[r²SCAN] SrMgAl₄ (space group P6/mmm, No. 191): 4d-projected local density of states at the Fermi level per eV per strontium atom = 0.63, 3p-projected local density of states at the Fermi level per eV per aluminum atom = 0.41
[PBEsol] KYbW₂O₈ (space group C2/c, No. 15): magnetic moment = 0.08 μB/atom
[r²SCAN] Sr₂Tc₂Ge₂N (space group C2/m, No. 12): EFG tensor eigenvalue Vzz for Sr = -2.54 ×10²¹ V/m², EFG asymmetry parameter η at the Sr site = 0.00, Sr quadrupolar coupling magnitude = 18.7 MHz, highest Sr NQR frequency = 3.12 MHz, EFG tensor eigenvalue Vzz for Tc = -6.50 ×10²¹ V/m², EFG asymmetry parameter η at the Tc site = 0.11
[r²SCAN] cubic SrTiO₃ (space group Pm3̄m, No. 221), strained +2.25% in shear between [110] and [001]: average nearest-neighbor distance = 2.111 Å, smallest first-neighbour distance of titanium = 1.954 Å, largest Ti–ligand distance in the first coordination shell = 1.954 Å
[r²SCAN] Ti8CuAg3 (space group P4/mmm): K0 = 124 GPa
[r²SCAN] LaCuGa₆ (space group P4/mmm, No. 123): DOS(EF) = 0.19 per eV per atom
[optPBE-vdW] La₃AuGa₂ (space group P4/mmm, No. 123): D(E) averaged from about 0.2 eV below to about 0.2 eV above EF = 0.949 states/eV per atom, shear modulus (VRH average) = 19.08 GPa, Hill Young's modulus EH = 51.36 GPa, C11 = 77.54 GPa, C12 = 43.43 GPa, C13 = 49.55 GPa
[r2SCAN with HSE06 band edges] Mg2InSbN4 (space group Pmn21), Li on Mg's site (remark: further charges may be stable): number of unpaired electrons in the +1 charge state = 0.00, number of unpaired electrons in the 0 charge state = 1, number of unpaired electrons in the -1 charge state = 0.00
[r²SCAN] CuCo₄GaSe₈ (space group F4̄3m, No. 216), calculated at 600 K: 3rd-order/2nd-order force ratio in percent for thermal displacements with classical statistics = 21, percentage contribution of four-phonon processes to the scattering of heat-carrying phonons = 7, coherence contribution to lattice thermal conductivity in percent = 5
[HSE06] Cs2CoO3 (space group Cmce), (021) surface, ending in Cs over O (out of CoO), Cs, O, Co (out of CoO), O and 2 O, from the bulk band edges: E_vac − E_VBM = 4.22 eV
[r²SCAN] NaPdH₃ (space group Pm3̄m, No. 221): real relative permittivity (n² − k²) at 633 nm = -6.0, ε2 at 633 nm = 15
[r2SCAN with HSE06 band edges] Ba3V2O8 (space group R-3m), F on O's site, site 6c at 0 0 0.33 (remark: further charges may be stable): ZPL position for hole capture by a center of charge 0 = 3.93 eV, Franck–Condon shift for hole capture at charge 0 = 1.26 eV, average phonon energy ⟨ħω⟩ for hole trapping at a defect of charge 0 = 70 meV, lower bound on the Huang–Rhys factor S for hole capture in charge state 0 = 18.0, classical activation barrier to radiationless hole capture at a centre of charge 0 = 1.41 eV, vertical emission energy for radiative hole capture by the 0 state = 2.67 eV